* tetragonal BaCu2Sn2 in P4/nmm: DFT (r2SCAN) mean Bader atomic volume of barium 26.2 Å³, mean Bader atomic volume of copper 18.4 Å³, mean Bader atomic volume of tin 27.2 Å³
* Ca3CoMnO6 in C2/c: r²SCAN+U mean Bader atomic volume of calcium 11.3 Å³, mean Bader atomic volume of cobalt 10.5 Å³, mean Bader atomic volume of manganese 6.4 Å³, mean Bader atomic volume of oxygen 12.7 Å³
* orthorhombic Ir2InB in Imm2: DFT (r2SCAN) mean Bader atomic volume of iridium 17.4 Å³, mean Bader atomic volume of indium 15.5 Å³, mean Bader atomic volume of boron 6.4 Å³
* Cu2Se in C2/m: r²SCAN+rVV10 mean Bader atomic volume of copper 12.1 Å³, mean Bader atomic volume of selenium 24.6 Å³
* monoclinic SnNb5Se8 in C2/m: DFT (r2SCAN) mean Bader atomic volume of tin 26.0 Å³, mean Bader atomic volume of niobium 14.4 Å³, mean Bader atomic volume of selenium 24.5 Å³
* rhombohedral Cs3AuS2 in R-3c: r²SCAN+rVV10 mean Bader atomic volume of cesium 40.4 Å³, mean Bader atomic volume of gold 34.7 Å³, mean Bader atomic volume of sulfur 36.8 Å³
* orthorhombic SrPd2Ga5 in Immm: DFT (r2SCAN) mean Bader atomic volume of strontium 19.0 Å³, mean Bader atomic volume of palladium 21.6 Å³, mean Bader atomic volume of gallium 17.6 Å³
* orthorhombic FeNi3Pt2 in Fmmm: DFT (r2SCAN) mean Bader atomic volume of iron 9.8 Å³, mean Bader atomic volume of nickel 10.5 Å³, mean Bader atomic volume of platinum 17.1 Å³
* orthorhombic LiCaPaS4 in Imma: r²SCAN+rVV10 mean Bader atomic volume of lithium 4.3 Å³, mean Bader atomic volume of calcium 13.1 Å³, mean Bader atomic volume of protactinium 18.8 Å³, mean Bader atomic volume of sulfur 34.9 Å³
* LaYIn4 in Imm2: DFT (r2SCAN) mean Bader atomic volume of lanthanum 25.3 Å³, mean Bader atomic volume of yttrium 19.8 Å³, mean Bader atomic volume of indium 29.4 Å³
* TlPbBr2Cl in Cmcm: r²SCAN+rVV10 mean Bader atomic volume of thallium 30.8 Å³, mean Bader atomic volume of lead 24.7 Å³, mean Bader atomic volume of bromine 37.2 Å³, mean Bader atomic volume of chlorine 33.1 Å³
* cubic EuPt4Hg in F-43m: DFT (r2SCAN) mean Bader atomic volume of europium 16.5 Å³, mean Bader atomic volume of platinum 18.6 Å³, mean Bader atomic volume of mercury 20.3 Å³
* tetragonal MnAg4Au5 in P4/mmm: DFT (r2SCAN) mean Bader atomic volume of manganese 11.4 Å³, mean Bader atomic volume of silver 15.8 Å³, mean Bader atomic volume of gold 19.8 Å³
* monoclinic ordered Hf0.5Zr0.5Se3 in Pm: r²SCAN+rVV10 mean Bader atomic volume of hafnium 12.9 Å³, mean Bader atomic volume of zirconium 13.1 Å³, mean Bader atomic volume of selenium 27.4 Å³
* monoclinic Rb2KCrBr6 in P2_1/c: r²SCAN+U+rVV10 mean Bader atomic volume of rubidium 29.4 Å³, mean Bader atomic volume of potassium 20.4 Å³, mean Bader atomic volume of chromium 10.2 Å³, mean Bader atomic volume of bromine 40.1 Å³
* orthorhombic Sr2CuSbP in Cmc2_1: r²SCAN+rVV10 mean Bader atomic volume of strontium 20.4 Å³, mean Bader atomic volume of copper 18.4 Å³, mean Bader atomic volume of antimony 46.0 Å³, mean Bader atomic volume of phosphorus 31.2 Å³